DFT results

Cd5S2Se2Te [R3m] | PET-MAD-S 1.6 (machine-learned potential) | enthalpy of formation -0.7 eV atom⁻¹
Mn₁₃Fe₂ [P1̄, No. 2] | DFT-r2SCAN | enthalpy of formation 0.0 eV atom⁻¹
Hf₃TaSe₈ [R3̄m, No. 166] | DFT-r2SCAN (remark: doubtful: it includes the strain energy of another functional's geometry) | enthalpy of formation -1.4 eV atom⁻¹
Ba₃VSe₅ [I4/mcm, No. 140] | r2SCAN+rVV10 | enthalpy of formation -1.9 eV atom⁻¹
Sc₂Zr₄In₃N₃ [C2/c, No. 15] | DFT-r2SCAN | enthalpy of formation -1.3 eV atom⁻¹
PrPdHg [P-62m] | DFT-r2SCAN | enthalpy of formation -0.8 eV atom⁻¹
Ni₃Be₂Si₂ [R3m, No. 160] | DFT-r2SCAN | enthalpy of formation -0.5 eV atom⁻¹
Fe₃CuSb₄Te₄ [Pm, No. 6] | DFT-PBEsol (remark: not the ground state) | enthalpy of formation 0.2 eV atom⁻¹
Ba2YCu4O8 [Cmmm] | revPBE+D3 | enthalpy of formation -1.6 eV atom⁻¹
Tl₂FeF₅ [P4/mmm, No. 123] | DFT-PBEsol | enthalpy of formation -1.9 eV atom⁻¹
gamma-CuBr | HSE06+D3 | enthalpy of formation -0.4 eV atom⁻¹ [experimental value: formation enthalpy -104.6 kJ/mol (sphalerite)]
CaInSe2 [P4/mmm] | PET-OMAD-S (machine-learned potential) | enthalpy of formation -1.2 eV atom⁻¹
Hf₄Ni₂AsP [Pm, No. 6] | DFT-r2SCAN | enthalpy of formation -0.9 eV atom⁻¹
AgIn₂F₇ [R3̄m, No. 166] | DFT-PBEsol | enthalpy of formation -2.1 eV atom⁻¹
InB₂N₂P [I4̄m2, No. 119] | vdW-DF2 | enthalpy of formation 0.1 eV atom⁻¹
NiPt₃Si₈ [Pm3̄m, No. 221] | DFT (LDA) | enthalpy of formation -0.5 eV atom⁻¹
Sn₂Pb₂S₃Se [Cm, No. 8] | vdW-DF3-opt1 (remark: doubtful: it includes the strain energy of another functional's geometry) | enthalpy of formation -0.6 eV atom⁻¹
RbRu(NH₃)₆(ClO₄)₂Cl₂ [R3̄, No. 148] | r2SCAN+rVV10 | enthalpy of formation -0.5 eV atom⁻¹
Sr₃Fe₂O₅Br₂ [I4/mmm, No. 139] | r2SCAN+U+rVV10 | enthalpy of formation -2.5 eV atom⁻¹
rock-salt SnTe [Fm-3m] | vdW-DF3-opt2 | enthalpy of formation -0.3 eV atom⁻¹ [experimental value: formation enthalpy -59.4 kJ/mol]
B₆Sb [R3̄m, No. 166] | DFT-r2SCAN | enthalpy of formation 0.0 eV atom⁻¹
Ti4N5 [I4/m] | DFT-r2SCAN | enthalpy of formation -1.7 eV atom⁻¹
BaLaS₂F [P4/nmm, No. 129] | DFT-r2SCAN | enthalpy of formation -3.0 eV atom⁻¹
RhTl [P6/mmm, No. 191] | r2SCAN+rVV10 | enthalpy of formation 0.0 eV atom⁻¹